Computed values

HfS4Sn (P3m1, no. 156) was studied in rev-vdW-DF2, where its volume of the conventional unit cell (6 atoms) equals 136.2 Å³ and its volume per atom equals 22.71 Å³.

Within MACE-MPA-0 (machine-learned potential), CuGdLaO4 (I4mm, no. 107) is found to have a volume of the conventional unit cell of 193.1 Å³, a number of formula units Z of 2 and a volume per atom of 13.79 Å³.

Within r2SCAN+rVV10, Al3SbSe4 (P21/m, no. 11) is found to have a volume of the conventional unit cell of 427.5 Å³ and a number of atoms in the cell of 16.

Within DFT (r2SCAN), Rb2AuF4 (P4/mmm) is found to have a volume of the conventional unit cell of 151.2 Å³, a number of atoms in the cell of 7 and a volume per atom of 21.60 Å³.

C2HfTa (R-3m, no. 166) was studied in DFT (r2SCAN), where its volume of the conventional unit cell (hexagonal axes) equals 140.8 Å³, its number of formula units Z equals 3 and its volume per atom equals 11.73 Å³.

Within DFT-PBEsol, Mo6Nb3Si4V3 (P1, no. 1) is found to have a volume of the conventional unit cell (Z = 1) of 229.6 Å³.

RbNbS2 (P63/mmc) was studied in DFT (r2SCAN), where its volume of the conventional unit cell (Z = 2) equals 169.2 Å³ and its volume per atom equals 21.15 Å³.

O3-CoNaO2 (R-3m, no. 166) was studied in DFT-PBEsol, where its volume of the conventional unit cell (hexagonal axes) equals 111.5 Å³, its number of formula units Z equals 3 and its volume per atom equals 9.288 Å³.

Within rVV10, Sb2Te (P4/nmm, no. 129) is found to have a volume of the conventional unit cell of 196.7 Å³, a number of formula units Z of 2 and a volume per atom of 32.78 Å³.

InS (P63mc, no. 186) was studied in DFT-PBEsol, where its volume of the conventional unit cell (4 atoms) equals 106.7 Å³.

RuIrO4 (Cmmm) was studied in MACE-MPA-0 (machine-learned potential), where its volume of the conventional unit cell equals 132.2 Å³ and its number of atoms in the cell equals 12.

Within WC, AlAs2Ga2InN2 (P3m1, no. 156) is found to have a volume of the conventional unit cell of 143.4 Å³ and a number of atoms in the cell of 8.

GdRu2CP (Cmcm) was studied in DFT (r2SCAN), where its volume of the conventional unit cell equals 294.4 Å³, its number of atoms in the cell equals 20 and its volume per atom equals 14.72 Å³.

CaGaPt2Sn (P4/nmm, no. 129) was studied in DFT (r2SCAN), where its volume of the conventional unit cell (10 atoms) equals 204.4 Å³.

Within DFT (r2SCAN), Ba10Bi9LaO30 (P-1, no. 2) is found to have a volume of the conventional unit cell of 833.5 Å³, a number of formula units Z of 1 and a volume per atom of 16.67 Å³.

Within DFT-PBEsol, Sc2GaP (Cmcm) is found to have a volume of the conventional unit cell of 300.4 Å³ and a number of atoms in the cell of 16.

Within r2SCAN+D3, fergusonite LaNbO4 is found to have a volume of the conventional unit cell of 331.2 Å³ and a number of atoms in the cell of 24.

Y3SiF5 (P-62m) was studied in DFT-PBEsol, where its volume of the conventional unit cell equals 154.2 Å³ and its number of atoms in the cell equals 9.

BFeNi (Fmmm, no. 69) was studied in DFT-PBE, where its volume of the conventional unit cell (24 atoms) equals 215.0 Å³ and its volume per atom equals 8.958 Å³.

CoFeNi2Si8 (P4mm, no. 99) was studied in DFT-PBE, where its volume of the conventional unit cell equals 156.6 Å³, its number of atoms in the cell equals 12 and its volume per atom equals 13.05 Å³.

NiPdPt2Si2 (P3m1, no. 156) was studied in MACE-MPA-0 (machine-learned potential), where its volume of the conventional unit cell equals 86.74 Å³ and its number of atoms in the cell equals 6.

Within r2SCAN+D4, Cu2Se3Si (Cc, no. 9) is found to have a volume of the conventional unit cell (Z = 4) of 489.6 Å³.

CaGeRh3Sn (P-6m2, no. 187) was studied in hybrid DFT (HSE06), where its volume of the conventional unit cell equals 110.4 Å³, its number of formula units Z equals 1 and its volume per atom equals 18.41 Å³.

Within DFT (r2SCAN), CrN4Sr3 (Pbca, no. 61) is found to have a volume of the conventional unit cell (64 atoms) of 1092 Å³ and a volume per atom of 17.06 Å³.

Ge3RuSr (I4mm, no. 107) was studied in PET-OMat-S (machine-learned potential), where its volume of the conventional unit cell (Z = 2) equals 208.9 Å³.

Ba2Bi2O2Te3 (C2/m) was studied in SevenNet-0 (machine-learned potential), where its volume of the conventional unit cell (18 atoms) equals 565.6 Å³.

Within AM05, MgPbSSe (P-4m2, no. 115) is found to have a volume of the conventional unit cell (Z = 2) of 243.3 Å³.

F6IRb (R-3m, no. 166) was studied in DFT (r2SCAN), where its volume of the conventional unit cell (hexagonal axes) equals 439.5 Å³ and its number of formula units Z equals 3.

Within DFT (r2SCAN), BaNi2Bi2 (I4/mmm) is found to have a volume of the conventional unit cell of 248.6 Å³, a number of atoms in the cell of 10 and a volume per atom of 24.86 Å³.

LaSi (Cmcm, no. 63) was studied in r2SCAN+rVV10, where its volume of the conventional unit cell equals 205.3 Å³, its number of atoms in the cell equals 8 and its volume per atom equals 25.66 Å³.

In6Se3S2 (R-3m) was studied in DFT-PBEsol, where its volume of the conventional unit cell (hexagonal axes) equals 809.7 Å³ and its number of atoms in the cell equals 33.

Within rigid-ion Morse (force field), GeO6Zr2 (C2, no. 5) (remark: doubtful: it relaxed to a cell whose proportions differ from the given one's by over 8%) is found to have a volume of the conventional unit cell (18 atoms) of 315.2 Å³.